Simulation summary

γ-Fe
functional: CHGNet 0.3.0 (machine-learned potential)
remark: not the ground state
cell volume V (4 atoms): 42.71 Å³
volume per atom: 10.68 Å³

In3Na5O4 (I4/mmm)
functional: optB88-vdW
cell volume V: 417.9 Å³
number of atoms in the cell: 24

SiC (Imm2)
functional: GFN1-xTB (tight binding)
cell volume V: 138.1 Å³
number of formula units Z: 6
volume per atom: 11.51 Å³

IrCu2 (C2/m)
functional: r²SCAN
cell volume V (Z = 4): 150.7 Å³

KHf3Ti6Sn2Bi3 (C2/m)
functional: r²SCAN
cell volume V: 1387 Å³
number of formula units Z: 4

CrPdFe2Ni2 (Imm2)
functional: HSEsol
remark: not the ground state
cell volume V (12 atoms): 153.7 Å³

La2O2(CO3) (C2)
functional: r2SCAN+rVV10
cell volume V (16 atoms): 225.9 Å³
volume per atom: 14.12 Å³

RhAgCu5Al (Pmm2)
functional: GGA-PBEsol
cell volume V: 102.0 Å³
number of atoms in the cell: 8
volume per atom: 12.75 Å³

TiSi4C5 (P3m1)
functional: SevenNet-0 (machine-learned potential)
cell volume V: 109.5 Å³
number of atoms in the cell: 10
volume per atom: 10.95 Å³

Li2MgF4 (P4122)
functional: r²SCAN
cell volume V: 279.7 Å³
number of formula units Z: 4

MoRu (Pmmn)
functional: PET-MAD-S 1.6 (machine-learned potential)
cell volume V: 58.44 Å³
number of formula units Z: 2

Al6NP4As (P3m1)
functional: r²SCAN
cell volume V (12 atoms): 229.7 Å³

HfAuZn2 (Fm-3m)
functional: r²SCAN
cell volume V (16 atoms): 259.2 Å³

SrCu2O3 (Cmmm)
functional: r²SCAN
cell volume V (Z = 2): 158.2 Å³

antiperovskite Ca3SnO (Pm-3m)
functional: r2SCAN+rVV10
cell volume V: 110.5 Å³
number of formula units Z: 1

Zr3Cu2 (I4/mmm)
functional: r²SCAN
cell volume V: 184.6 Å³
number of atoms in the cell: 10

NaO (Pm-3m)
functional: GGA-PBE
cell volume V: 23.43 Å³
number of atoms in the cell: 2
volume per atom: 11.72 Å³

SrCaSb (P4/nmm)
functional: r2SCAN+rVV10
cell volume V: 202.7 Å³
number of formula units Z: 2

CaYTeSe (Cm)
functional: HSE
cell volume V: 218.8 Å³
number of formula units Z: 2

rock-salt BaO (Fm-3m)
functional: AM05
cell volume V: 169.8 Å³
number of formula units Z: 4

Co4Pd6Pt4Zn (I4/mmm)
functional: GGA-PBEsol
cell volume V: 405.9 Å³
number of formula units Z: 2
volume per atom: 13.53 Å³

Sr2CoZnO2Se2 (P3m1)
functional: GGA-PBEsol
remark: not the ground state
cell volume V: 157.0 Å³
number of atoms in the cell: 8

Mg3Fe3(PO4)4 (P1)
functional: r2SCAN+U
cell volume V (26 atoms): 324.5 Å³
volume per atom: 12.48 Å³

La2PtPdP2 (P-6m2)
functional: PET-OMat-S (machine-learned potential)
cell volume V: 127.4 Å³
number of formula units Z: 1

Zn2Sb2S5 (Pba2)
functional: r2SCAN+rVV10
cell volume V (Z = 2): 434.5 Å³

Dy5NiPb3 (P63/mcm)
functional: r²SCAN
cell volume V: 480.2 Å³
number of atoms in the cell: 18

BaAlTaO5 (Cmce)
functional: r²SCAN
cell volume V (Z = 8): 845.4 Å³

diamond-cubic Ge (Fd-3m)
functional: r²SCAN
cell volume V: 183.2 Å³
number of atoms in the cell: 8

Ta35MoN18 (Cm)
functional: r²SCAN
cell volume V (108 atoms): 1431 Å³

PaPuVO6 (P-31c)
functional: r²SCAN
cell volume V: 246.2 Å³
number of atoms in the cell: 18
volume per atom: 13.68 Å³

Ta3Cu (P4/mmm)
functional: OFR2
cell volume V: 65.09 Å³
number of atoms in the cell: 4

YSBr (Pmmn)
functional: rVV10
cell volume V (Z = 2): 175.4 Å³
volume per atom: 29.24 Å³